| Compound | Symmetry | Theory | Bare plasma frequency ωpl [eV] | Fermi velocity vF (rms) [×10⁵ m/s] | ρ0 × λ [×10⁻¹⁶ Ω m²] | ħω_p,min [eV] | ħω_p (max) [eV] | Product of resistivity and electron mean free path along the most favourable axis [×10⁻¹⁶ Ω m²] |
|---|---|---|---|---|---|---|---|---|
| GaLa2Te | #123 | r²SCAN+rVV10 | 3.17 | 4.09 | 21.0 | 2.93 | 3.61 | 17.7 |